First-principles data

HSE06 + spin-orbit coupling run on AgIn(SeO4)2 (space group #12), negative charge carriers (e⁻) finished: Seebeck coefficient at 300 K and a carrier concentration of 1e+18 cm⁻³ = -380 μV K⁻¹, Seebeck coefficient at 300 K and a carrier concentration of 1e+19 cm⁻³ = -192 μV K⁻¹, Seebeck coefficient at 300 K and a carrier concentration of 1e+20 cm⁻³ = -57 μV K⁻¹